Calculated properties

According to r2SCAN meta-GGA, Mo on W's site next to P on Se's site in 2H-WSe2 (P63/mmc) has a minimum energy found with respect to the nearest pair for charge -1 and defect–defect distance 4.14 Å of -0.02 eV, a minimum energy found with respect to the nearest pair for charge -1 and defect–defect distance 4.81 Å of -0.01 eV and a minimum energy found with respect to the nearest pair for charge -1 and defect–defect distance 5.28 Å of -0.03 eV.
According to r2SCAN meta-GGA, Ta_Hf-N_O in ferroelectric orthorhombic hafnium oxide has a minimum energy found with respect to the nearest pair for charge 0 and defect–defect distance 4.0 Å of 0.41 eV, a minimum energy found with respect to the nearest pair for charge 0 and defect–defect distance 4.07 Å of 0.43 eV, a minimum energy found with respect to the nearest pair for charge 0 and defect–defect distance 4.16 Å of 0.42 eV, a minimum energy found with respect to the nearest pair for charge 0 and defect–defect distance 4.18 Å of 0.43 eV, a minimum energy found with respect to the nearest pair for charge 0 and defect–defect distance 4.42 Å of 0.43 eV and a minimum energy found with respect to the nearest pair for charge 0 and defect–defect distance 4.47 Å of 0.41 eV.
According to r2SCAN meta-GGA, V_C-Ge_Si in 4H-silicon carbide has a minimum energy found with respect to the nearest pair for charge 0 and defect–defect distance 3.61 Å of 0.57 eV.
At the r2SCAN meta-GGA level, P_Si-La_Hf in hafnon (hafnium silicate) shows a minimum energy found with respect to the nearest pair for charge 0 and defect–defect distance 4.65 Å of 0.29 eV.
At the r2SCAN meta-GGA level, F_O-Al_Ge in alpha-quartz germanium dioxide shows a minimum energy found with respect to the nearest pair for charge 0 and defect–defect distance 3.39 Å of 0.72 eV, a minimum energy found with respect to the nearest pair for charge 0 and defect–defect distance 3.42 Å of 0.93 eV, a minimum energy found with respect to the nearest pair for charge 0 and defect–defect distance 3.63 Å of 0.78 eV and a minimum energy found with respect to the nearest pair for charge 0 and defect–defect distance 4.08 Å of 0.77 eV.
At the r2SCAN meta-GGA level, Mg on Zr's site next to Mg on Zr's site in monoclinic ZrO2 (P21/c) shows a minimum energy found with respect to the nearest pair for charge -4 and defect–defect distance 4.56 Å of -0.14 eV.
At the r2SCAN meta-GGA level, O on S's site next to W on Mo's site in 2H-MoS2 (P63/mmc) shows a minimum energy found with respect to the nearest pair for charge 0 and defect–defect distance 3.98 Å of 0.06 eV, a minimum energy found with respect to the nearest pair for charge 0 and defect–defect distance 4.61 Å of 0.06 eV and a minimum energy found with respect to the nearest pair for charge 0 and defect–defect distance 5.08 Å of 0.07 eV.
At the r2SCAN meta-GGA level, C_Si-C_Si in β-silicon nitride (P6₃/m, no. 176) shows a minimum energy found with respect to the nearest pair for charge 0 and defect–defect distance 3.89 Å of -0.04 eV.
According to r2SCAN meta-GGA, F_O-B_Si in sinoite (disilicon dinitride oxide) has a minimum energy found with respect to the nearest pair for charge 0 and defect–defect distance 3.34 Å of 2.07 eV, a minimum energy found with respect to the nearest pair for charge 0 and defect–defect distance 3.69 Å of 2.06 eV, a minimum energy found with respect to the nearest pair for charge 0 and defect–defect distance 3.76 Å of 2.11 eV and a minimum energy found with respect to the nearest pair for charge 0 and defect–defect distance 4.0 Å of 2.06 eV.